First-principles data

[r²SCAN + SOC] NaAlF4 (No. 63), hole transport: absolute Seebeck coefficient S(T = 600 K) at doping level N = 1e+18 cm⁻³ = 812 uV/K, absolute Seebeck coefficient S(T = 600 K) at doping level N = 1e+19 cm⁻³ = 614 uV/K, absolute Seebeck coefficient S(T = 600 K) at doping level N = 1e+20 cm⁻³ = 416 uV/K, absolute Seebeck coefficient S(T = 600 K) at doping level N = 1e+21 cm⁻³ = 218 uV/K
[HSE06 + SOC] PtSnS4 (No. 10), hole transport: absolute Seebeck coefficient S(T = 600 K) at doping level N = 1e+18 cm⁻³ = 632 uV/K, absolute Seebeck coefficient S(T = 600 K) at doping level N = 1e+19 cm⁻³ = 434 uV/K, absolute Seebeck coefficient S(T = 600 K) at doping level N = 1e+20 cm⁻³ = 240 uV/K, absolute Seebeck coefficient S(T = 600 K) at doping level N = 1e+21 cm⁻³ = 89 uV/K
[r²SCAN + SOC] Ba2Ca2As2O (No. 139), hole transport (remark: The undoped crystal's own electrons and holes change the coefficient by 10 μV/K or more up to 10¹⁸ per cm³ at 900 K, and the second set's often at heavier doping and lower temperature too. Those values hang on the gap, and on giving electrons and holes the same relaxation time. r2SCAN usually makes a gap too narrow. HSE06 gives these bands a gap of 0.97 eV): absolute Seebeck coefficient S(T = 600 K) at doping level N = 1e+18 cm⁻³ = 485 uV/K, absolute Seebeck coefficient S(T = 600 K) at doping level N = 1e+19 cm⁻³ = 293 uV/K, absolute Seebeck coefficient S(T = 600 K) at doping level N = 1e+20 cm⁻³ = 134 uV/K, absolute Seebeck coefficient S(T = 600 K) at doping level N = 1e+21 cm⁻³ = 62 uV/K
[r²SCAN + SOC] La2HfN2Se2 (No. 139), hole transport (remark: The undoped crystal's own electrons and holes change the coefficient by 10 μV/K or more up to 10¹⁸ per cm³ at 900 K, and the second set's often at heavier doping and lower temperature too. Those values hang on the gap, and on giving electrons and holes the same relaxation time. r2SCAN usually makes a gap too narrow. HSE06 gives these bands a gap of 1.59 eV): absolute Seebeck coefficient S(T = 600 K) at doping level N = 1e+18 cm⁻³ = 504 uV/K, absolute Seebeck coefficient S(T = 600 K) at doping level N = 1e+19 cm⁻³ = 311 uV/K, absolute Seebeck coefficient S(T = 600 K) at doping level N = 1e+20 cm⁻³ = 146 uV/K, absolute Seebeck coefficient S(T = 600 K) at doping level N = 1e+21 cm⁻³ = 53 uV/K
[r²SCAN + SOC] BaLaCuO3 (No. 63), hole transport: absolute Seebeck coefficient S(T = 600 K) at doping level N = 1e+18 cm⁻³ = 815 uV/K, absolute Seebeck coefficient S(T = 600 K) at doping level N = 1e+19 cm⁻³ = 616 uV/K, absolute Seebeck coefficient S(T = 600 K) at doping level N = 1e+20 cm⁻³ = 418 uV/K, absolute Seebeck coefficient S(T = 600 K) at doping level N = 1e+21 cm⁻³ = 220 uV/K
[HSE06 + SOC] MgCdTe2 (No. 156), negative charge carriers (e⁻): absolute Seebeck coefficient S(T = 600 K) at doping level N = 1e+18 cm⁻³ = -590 uV/K, absolute Seebeck coefficient S(T = 600 K) at doping level N = 1e+19 cm⁻³ = -392 uV/K, absolute Seebeck coefficient S(T = 600 K) at doping level N = 1e+20 cm⁻³ = -202 uV/K, absolute Seebeck coefficient S(T = 600 K) at doping level N = 1e+21 cm⁻³ = -57 uV/K
[r²SCAN + SOC] AgCuAl2Te4 (No. 82), hole transport: absolute Seebeck coefficient S(T = 600 K) at doping level N = 1e+18 cm⁻³ = 579 uV/K, absolute Seebeck coefficient S(T = 600 K) at doping level N = 1e+19 cm⁻³ = 383 uV/K, absolute Seebeck coefficient S(T = 600 K) at doping level N = 1e+20 cm⁻³ = 204 uV/K, absolute Seebeck coefficient S(T = 600 K) at doping level N = 1e+21 cm⁻³ = 80 uV/K
[r²SCAN + SOC] Sr7W4O19 (No. 12), negative charge carriers (e⁻): absolute Seebeck coefficient S(T = 600 K) at doping level N = 1e+18 cm⁻³ = -712 uV/K, absolute Seebeck coefficient S(T = 600 K) at doping level N = 1e+19 cm⁻³ = -514 uV/K, absolute Seebeck coefficient S(T = 600 K) at doping level N = 1e+20 cm⁻³ = -315 uV/K, absolute Seebeck coefficient S(T = 600 K) at doping level N = 1e+21 cm⁻³ = -116 uV/K
[r²SCAN + SOC] La2SiO5 (No. 14), hole transport: absolute Seebeck coefficient S(T = 600 K) at doping level N = 1e+18 cm⁻³ = 703 uV/K, absolute Seebeck coefficient S(T = 600 K) at doping level N = 1e+19 cm⁻³ = 505 uV/K, absolute Seebeck coefficient S(T = 600 K) at doping level N = 1e+20 cm⁻³ = 309 uV/K, absolute Seebeck coefficient S(T = 600 K) at doping level N = 1e+21 cm⁻³ = 128 uV/K
[HSE06 + SOC] chalcopyrite CuInTe2, negative charge carriers (e⁻): absolute Seebeck coefficient S(T = 600 K) at doping level N = 1e+18 cm⁻³ = -283 uV/K, absolute Seebeck coefficient S(T = 600 K) at doping level N = 1e+19 cm⁻³ = -134 uV/K, absolute Seebeck coefficient S(T = 600 K) at doping level N = 1e+20 cm⁻³ = -111 uV/K
[HSE06 + SOC] La2Ti3O9 (No. 12), hole transport: absolute Seebeck coefficient S(T = 600 K) at doping level N = 1e+18 cm⁻³ = 778 uV/K, absolute Seebeck coefficient S(T = 600 K) at doping level N = 1e+19 cm⁻³ = 580 uV/K, absolute Seebeck coefficient S(T = 600 K) at doping level N = 1e+20 cm⁻³ = 381 uV/K, absolute Seebeck coefficient S(T = 600 K) at doping level N = 1e+21 cm⁻³ = 185 uV/K
[HSE06 + SOC] La2GeI2 (No. 166), hole transport: absolute Seebeck coefficient S(T = 600 K) at doping level N = 1e+18 cm⁻³ = 160 uV/K, absolute Seebeck coefficient S(T = 600 K) at doping level N = 1e+19 cm⁻³ = 515 uV/K, absolute Seebeck coefficient S(T = 600 K) at doping level N = 1e+20 cm⁻³ = 340 uV/K, absolute Seebeck coefficient S(T = 600 K) at doping level N = 1e+21 cm⁻³ = 174 uV/K
[HSE06 + SOC] BiInSe2 (No. 160), negative charge carriers (e⁻): absolute Seebeck coefficient S(T = 600 K) at doping level N = 1e+18 cm⁻³ = -50 uV/K, absolute Seebeck coefficient S(T = 600 K) at doping level N = 1e+19 cm⁻³ = -194 uV/K, absolute Seebeck coefficient S(T = 600 K) at doping level N = 1e+20 cm⁻³ = -123 uV/K, absolute Seebeck coefficient S(T = 600 K) at doping level N = 1e+21 cm⁻³ = -68 uV/K
[r²SCAN + SOC] RbBiSiS4 (No. 14), negative charge carriers (e⁻): absolute Seebeck coefficient S(T = 600 K) at doping level N = 1e+18 cm⁻³ = -626 uV/K, absolute Seebeck coefficient S(T = 600 K) at doping level N = 1e+19 cm⁻³ = -428 uV/K, absolute Seebeck coefficient S(T = 600 K) at doping level N = 1e+20 cm⁻³ = -232 uV/K, absolute Seebeck coefficient S(T = 600 K) at doping level N = 1e+21 cm⁻³ = -59 uV/K
[HSE06 + SOC] ZnZrF6 (No. 225), negative charge carriers (e⁻) (remark: The electrons are so heavy that they may hop rather than move in bands, which the calculation assumes): absolute Seebeck coefficient S(T = 600 K) at doping level N = 1e+18 cm⁻³ = -907 uV/K, absolute Seebeck coefficient S(T = 600 K) at doping level N = 1e+19 cm⁻³ = -709 uV/K, absolute Seebeck coefficient S(T = 600 K) at doping level N = 1e+20 cm⁻³ = -510 uV/K, absolute Seebeck coefficient S(T = 600 K) at doping level N = 1e+21 cm⁻³ = -311 uV/K
[HSE06 + SOC] Zn2AlO2N (No. 36), negative charge carriers (e⁻): absolute Seebeck coefficient S(T = 600 K) at doping level N = 1e+18 cm⁻³ = -425 uV/K, absolute Seebeck coefficient S(T = 600 K) at doping level N = 1e+19 cm⁻³ = -233 uV/K, absolute Seebeck coefficient S(T = 600 K) at doping level N = 1e+20 cm⁻³ = -81 uV/K
[r²SCAN + SOC] β-YF3-type SmF3, negative charge carriers (e⁻): absolute Seebeck coefficient S(T = 600 K) at doping level N = 1e+18 cm⁻³ = -774 uV/K, absolute Seebeck coefficient S(T = 600 K) at doping level N = 1e+19 cm⁻³ = -576 uV/K, absolute Seebeck coefficient S(T = 600 K) at doping level N = 1e+20 cm⁻³ = -378 uV/K, absolute Seebeck coefficient S(T = 600 K) at doping level N = 1e+21 cm⁻³ = -183 uV/K
[r²SCAN + SOC] GaO (No. 92), hole transport (remark: The holes are so heavy that they may hop rather than move in bands, which the calculation assumes): absolute Seebeck coefficient S(T = 600 K) at doping level N = 1e+18 cm⁻³ = 854 uV/K, absolute Seebeck coefficient S(T = 600 K) at doping level N = 1e+19 cm⁻³ = 656 uV/K, absolute Seebeck coefficient S(T = 600 K) at doping level N = 1e+20 cm⁻³ = 457 uV/K, absolute Seebeck coefficient S(T = 600 K) at doping level N = 1e+21 cm⁻³ = 255 uV/K
[r²SCAN + SOC] KTlO (No. 12), negative charge carriers (e⁻): absolute Seebeck coefficient S(T = 600 K) at doping level N = 1e+18 cm⁻³ = -537 uV/K, absolute Seebeck coefficient S(T = 600 K) at doping level N = 1e+19 cm⁻³ = -340 uV/K, absolute Seebeck coefficient S(T = 600 K) at doping level N = 1e+20 cm⁻³ = -158 uV/K, absolute Seebeck coefficient S(T = 600 K) at doping level N = 1e+21 cm⁻³ = -40 uV/K
[HSE06 + SOC] In2(CN2)3 (No. 167), hole transport: absolute Seebeck coefficient S(T = 600 K) at doping level N = 1e+18 cm⁻³ = 778 uV/K, absolute Seebeck coefficient S(T = 600 K) at doping level N = 1e+19 cm⁻³ = 580 uV/K, absolute Seebeck coefficient S(T = 600 K) at doping level N = 1e+20 cm⁻³ = 381 uV/K, absolute Seebeck coefficient S(T = 600 K) at doping level N = 1e+21 cm⁻³ = 184 uV/K
[r²SCAN + SOC] RuAsP (No. 31), hole transport (remark: The undoped crystal's own electrons and holes change the coefficient by 10 μV/K or more up to 10¹⁸ per cm³ at 600 K and up to 10¹⁹ at 900 K, and the second set's often at heavier doping and lower temperature too. Those values hang on the gap, and on giving electrons and holes the same relaxation time. r2SCAN usually makes a gap too narrow. HSE06 gives these bands a gap of 0.98 eV): absolute Seebeck coefficient S(T = 600 K) at doping level N = 1e+18 cm⁻³ = 546 uV/K, absolute Seebeck coefficient S(T = 600 K) at doping level N = 1e+19 cm⁻³ = 478 uV/K, absolute Seebeck coefficient S(T = 600 K) at doping level N = 1e+20 cm⁻³ = 296 uV/K, absolute Seebeck coefficient S(T = 600 K) at doping level N = 1e+21 cm⁻³ = 156 uV/K
[HSE06 + SOC] Mg2Nb2O7 (No. 12), negative charge carriers (e⁻): absolute Seebeck coefficient S(T = 600 K) at doping level N = 1e+18 cm⁻³ = -693 uV/K, absolute Seebeck coefficient S(T = 600 K) at doping level N = 1e+19 cm⁻³ = -495 uV/K, absolute Seebeck coefficient S(T = 600 K) at doping level N = 1e+20 cm⁻³ = -300 uV/K, absolute Seebeck coefficient S(T = 600 K) at doping level N = 1e+21 cm⁻³ = -124 uV/K
[r²SCAN + SOC] MgCdSi2P4 (No. 82), negative charge carriers (e⁻): absolute Seebeck coefficient S(T = 600 K) at doping level N = 1e+18 cm⁻³ = -480 uV/K, absolute Seebeck coefficient S(T = 600 K) at doping level N = 1e+19 cm⁻³ = -286 uV/K, absolute Seebeck coefficient S(T = 600 K) at doping level N = 1e+20 cm⁻³ = -138 uV/K, absolute Seebeck coefficient S(T = 600 K) at doping level N = 1e+21 cm⁻³ = -64 uV/K
[r²SCAN + SOC] Cu4Al (P213), electrons (remark: The undoped crystal's own electrons and holes change the coefficient by 10 μV/K or more up to 10²¹ per cm³ at 300 K, up to 10²¹ at 600 K and up to 10²¹ at 900 K, and the second set's often at heavier doping and lower temperature too. Those values, of which some even have their sign reversed, hang on the overlap, and on giving electrons and holes the same relaxation time. r2SCAN can close a real gap. HSE06 gives these bands no gap): absolute Seebeck coefficient S(T = 600 K) at doping level N = 1e+18 cm⁻³ = 4 uV/K, absolute Seebeck coefficient S(T = 600 K) at doping level N = 1e+19 cm⁻³ = 4 uV/K, absolute Seebeck coefficient S(T = 600 K) at doping level N = 1e+20 cm⁻³ = 4 uV/K, absolute Seebeck coefficient S(T = 600 K) at doping level N = 1e+21 cm⁻³ = 1 uV/K
[HSE06 + SOC] BeSiSb2 (No. 122), negative charge carriers (e⁻): absolute Seebeck coefficient S(T = 600 K) at doping level N = 1e+18 cm⁻³ = -524 uV/K, absolute Seebeck coefficient S(T = 600 K) at doping level N = 1e+19 cm⁻³ = -331 uV/K, absolute Seebeck coefficient S(T = 600 K) at doping level N = 1e+20 cm⁻³ = -161 uV/K, absolute Seebeck coefficient S(T = 600 K) at doping level N = 1e+21 cm⁻³ = -68 uV/K
[r²SCAN + SOC] Hg3O2Cl2 (No. 14), hole transport (remark: The undoped crystal's own electrons and holes change the coefficient by 10 μV/K or more up to 10¹⁹ per cm³ at 600 K and up to 10²⁰ at 900 K, and the second set's often at heavier doping and lower temperature too. Those values, of which some even have their sign reversed, hang on the gap, and on giving electrons and holes the same relaxation time. r2SCAN usually makes a gap too narrow. HSE06 gives these bands a gap of 1.29 eV): absolute Seebeck coefficient S(T = 600 K) at doping level N = 1e+18 cm⁻³ = -92 uV/K, absolute Seebeck coefficient S(T = 600 K) at doping level N = 1e+19 cm⁻³ = 528 uV/K, absolute Seebeck coefficient S(T = 600 K) at doping level N = 1e+20 cm⁻³ = 366 uV/K, absolute Seebeck coefficient S(T = 600 K) at doping level N = 1e+21 cm⁻³ = 175 uV/K
[r²SCAN + SOC] SrAgAs (No. 194), negative charge carriers (e⁻) (remark: The undoped crystal's own electrons and holes change the coefficient by 10 μV/K or more up to 10¹⁸ per cm³ at 600 K and up to 10¹⁹ at 900 K, and the second set's often at heavier doping and lower temperature too. Those values hang on the gap, and on giving electrons and holes the same relaxation time. r2SCAN usually makes a gap too narrow. HSE06 gives these bands a gap of 0.32 eV): absolute Seebeck coefficient S(T = 600 K) at doping level N = 1e+18 cm⁻³ = -108 uV/K, absolute Seebeck coefficient S(T = 600 K) at doping level N = 1e+19 cm⁻³ = -102 uV/K, absolute Seebeck coefficient S(T = 600 K) at doping level N = 1e+20 cm⁻³ = -123 uV/K
[r²SCAN + SOC] ScCuSi (No. 62), negative charge carriers (e⁻) (remark: The undoped crystal's own electrons and holes change the coefficient by 10 μV/K or more up to 10²¹ per cm³ at 300 K, up to 10²¹ at 600 K and up to 10²¹ at 900 K, and the second set's often at heavier doping and lower temperature too. Those values, of which some even have their sign reversed, hang on the overlap, and on giving electrons and holes the same relaxation time. r2SCAN can close a real gap. HSE06 gives these bands no gap): absolute Seebeck coefficient S(T = 600 K) at doping level N = 1e+18 cm⁻³ = 7 uV/K, absolute Seebeck coefficient S(T = 600 K) at doping level N = 1e+19 cm⁻³ = 7 uV/K, absolute Seebeck coefficient S(T = 600 K) at doping level N = 1e+20 cm⁻³ = 6 uV/K, absolute Seebeck coefficient S(T = 600 K) at doping level N = 1e+21 cm⁻³ = -7 uV/K
[r²SCAN + SOC] double perovskite Cs2NaHoCl6, negative charge carriers (e⁻): absolute Seebeck coefficient S(T = 600 K) at doping level N = 1e+18 cm⁻³ = -720 uV/K, absolute Seebeck coefficient S(T = 600 K) at doping level N = 1e+19 cm⁻³ = -522 uV/K, absolute Seebeck coefficient S(T = 600 K) at doping level N = 1e+20 cm⁻³ = -327 uV/K, absolute Seebeck coefficient S(T = 600 K) at doping level N = 1e+21 cm⁻³ = -149 uV/K
[r²SCAN + SOC] LiSrB3S6 (No. 9), negative charge carriers (e⁻): absolute Seebeck coefficient S(T = 600 K) at doping level N = 1e+18 cm⁻³ = -739 uV/K, absolute Seebeck coefficient S(T = 600 K) at doping level N = 1e+19 cm⁻³ = -541 uV/K, absolute Seebeck coefficient S(T = 600 K) at doping level N = 1e+20 cm⁻³ = -342 uV/K, absolute Seebeck coefficient S(T = 600 K) at doping level N = 1e+21 cm⁻³ = -141 uV/K